Computed values

formula & symmetry & theory & result \\
\hline
Ca2AgGaN & P21/m & r2SCAN & ΔE_hull 73 meV per atom; crystal binding energy relative to isolated atoms 3.56 eV per atom; density of states at the Fermi energy 0.28 per eV per atom; γ_bare 3.35 mJ/(mol K²); volumetric mass density 4.58 g/cm3 \\
La3IrBiO & P21/m & r2SCAN+rVV10 & ΔE_hull 83 meV per atom; crystal binding energy relative to isolated atoms 5.97 eV per atom; density of states at the Fermi energy 0.61 per eV per atom; γ_bare 8.64 mJ/(mol K²); volumetric mass density 7.88 g/cm3; formation energy with SOC -1.671 eV per atom \\
Ba2SiSe4 & P21/m & r2SCAN+rVV10 & vibrational entropy at 50 K 51.1 J/(mol K); vibrational entropy at 100 K 123.2 J/(mol K); vibrational entropy at 200 K 220.5 J/(mol K); vibrational entropy at 298 K 283.5 J/(mol K); vibrational entropy at 600 K 401.8 J/(mol K); vibrational entropy at 1000 K 490.0 J/(mol K) \\
TiSe2 & R-3m & PBEsol+DMFT & electronic heat capacity coefficient 1.803 mJ/(mol K²) \\
Heusler MgNi2Sb & - & r2SCAN, quasi-harmonic to first order, at constant pressure, with the electrons' part, if any & r2SCAN-calculated heat capacity Cp at 300 K 101.6 J/(mol K) \\
Sr3Ag7Ga2 & R-3m & r2SCAN & ΔE_hull 93 meV per atom; crystal binding energy relative to isolated atoms 2.82 eV per atom; density of states at the Fermi energy 0.53 per eV per atom; γ_bare 15.1 mJ/(mol K²); volumetric mass density 7.16 g/cm3 \\
MoRh2Pt & Cmmm & PBEsol+DMFT & electronic heat capacity coefficient 15.624 mJ/(mol K²) \\
TaNbN & P4/nmm & PBEsol & lowest zone-centre optic mode frequency (negative when imaginary) 100.0 1/cm; average linear thermal expansion coefficient at 300 K 6.518 ppm/K; Grüneisen coefficient at a temperature of 300 K 1.964; Cp(300 K) 64.41 J/(mol K); third-law entropy at 298.15 K 75.54 J/(mol K) \\
Au5Sn with 2/20 substitution of Au atoms by Pt and 1/4 substitution of Sn atoms by In & - & r2SCAN & relative volume of formation -4.68 %; enthalpy of formation -0.0673 eV/atom; signed distance to the convex hull of competing phases (negative if stable) 0.0842 eV/atom \\
Sc3SnC & Pm-3m & r2SCAN & ΔE_hull 0.0 meV per atom; crystal binding energy relative to isolated atoms 5.49 eV per atom; density of states at the Fermi energy 0.51 per eV per atom; γ_bare 6.00 mJ/(mol K²); volumetric mass density 4.77 g/cm3; formation energy with SOC -0.898 eV per atom \\
Cu2NiSi & I-4m2 & r2SCAN & ΔE_hull 70 meV per atom; crystal binding energy relative to isolated atoms 4.46 eV per atom; density of states at the Fermi energy 0.39 per eV per atom; γ_bare 3.72 mJ/(mol K²); volumetric mass density 7.98 g/cm3 \\
La2IrCu3Ga4 & P-4m2 & r2SCAN & ΔE_hull 35 meV per atom; crystal binding energy relative to isolated atoms 4.35 eV per atom; density of states at the Fermi energy 0.56 per eV per atom; γ_bare 13.3 mJ/(mol K²); volumetric mass density 8.47 g/cm3; formation energy with SOC -0.545 eV per atom \\
NiF3 & R-3 & r2SCAN+U & vibrational entropy at 50 K 3.6 J/(mol K); vibrational entropy at 100 K 17.2 J/(mol K); vibrational entropy at 200 K 49.6 J/(mol K); vibrational entropy at 298 K 78.4 J/(mol K); vibrational entropy at 600 K 139.2 J/(mol K); vibrational entropy at 1000 K 188.4 J/(mol K) \\
Ba2ScAlTe5 & Cmc21 & r2SCAN+rVV10 & constant-volume heat capacity at 50 K 113.4 J/(mol K); constant-volume heat capacity at 100 K 173.7 J/(mol K); constant-volume heat capacity at 200 K 207.9 J/(mol K); constant-volume heat capacity at 298 K 216.0 J/(mol K); constant-volume heat capacity at 600 K 222.3 J/(mol K); constant-volume heat capacity at 1000 K 224.1 J/(mol K) \\
CaSi2 & P4332 & PBEsol & lowest zone-centre optic mode frequency (negative when imaginary) 60.81 1/cm; average linear thermal expansion coefficient at 300 K 11.27 ppm/K; Grüneisen coefficient at a temperature of 300 K 1.277; Cp(300 K) 67.47 J/(mol K); third-law entropy at 298.15 K 86.64 J/(mol K) \\
FeNi6Sb & P-6m2 & r2SCAN & ΔE_hull 79 meV per atom; crystal binding energy relative to isolated atoms 4.44 eV per atom; density of states at the Fermi energy 0.82 per eV per atom; γ_bare 15.52 mJ/(mol K²); volumetric mass density 9.37 g/cm3; formation energy with SOC -0.049 eV per atom \\
Ba3Cu2Sb4 & C2/m & r2SCAN+rVV10 & ΔE_hull 38 meV per atom; crystal binding energy relative to isolated atoms 3.73 eV per atom; density of states at the Fermi energy 0.009 per eV per atom; γ_bare 0.18 mJ/(mol K²); volumetric mass density 6.02 g/cm3; formation energy with SOC -0.830 eV per atom \\
Ti3Ru2Pd & P4/mmm & r2SCAN & ΔE_hull 48 meV per atom; crystal binding energy relative to isolated atoms 5.82 eV per atom; density of states at the Fermi energy 0.89 per eV per atom; γ_bare 12.54 mJ/(mol K²); volumetric mass density 8.45 g/cm3 \\
Cu2Ru3O8 & C2/m & r2SCAN & ΔE_hull 109 meV per atom; crystal binding energy relative to isolated atoms 4.75 eV per atom; density of states at the Fermi energy 0.10 per eV per atom; γ_bare 3.1 mJ/(mol K²); volumetric mass density 6.59 g/cm3 \\
Sb4Se3 & R-3m & r2SCAN+rVV10 & vibrational entropy at 50 K 59.5 J/(mol K); vibrational entropy at 100 K 142.1 J/(mol K); vibrational entropy at 200 K 249.9 J/(mol K); vibrational entropy at 298 K 317.1 J/(mol K); vibrational entropy at 600 K 437.5 J/(mol K); vibrational entropy at 1000 K 526.4 J/(mol K) \\
PdNiSn & P-62m & PBEsol+DMFT & electronic heat capacity coefficient 2.664 mJ/(mol K²) \\
RbCeBeSe4 & P21/m & r2SCAN+rVV10 & ΔE_hull 59 meV per atom; crystal binding energy relative to isolated atoms 4.22 eV per atom; density of states at the Fermi energy 0.32 per eV per atom; γ_bare 5.25 mJ/(mol K²); volumetric mass density 4.91 g/cm3 \\
Sr2CaCu3O6 & P4/mmm & r2SCAN & ΔE_hull 62 meV per atom; crystal binding energy relative to isolated atoms 4.77 eV per atom; density of states at the Fermi energy 0.40 per eV per atom; γ_bare 11.3 mJ/(mol K²); volumetric mass density 5.11 g/cm3 \\
Zr4FeCu3 & P4/mmm & r2SCAN & ΔE_hull 57 meV per atom; crystal binding energy relative to isolated atoms 5.00 eV per atom; density of states at the Fermi energy 0.66 per eV per atom; γ_bare 12.40 mJ/(mol K²); volumetric mass density 7.39 g/cm3 \\